Calculated properties

TaAs2 (P-1)
functional: HSE
volume of the conventional unit cell: 106.9 Å³
number of formula units Z: 2

Tl3Ce3PaSe8 (R-3m)
functional: r²SCAN+rVV10
volume of the conventional unit cell (hexagonal axes): 1472 Å³
number of formula units Z: 3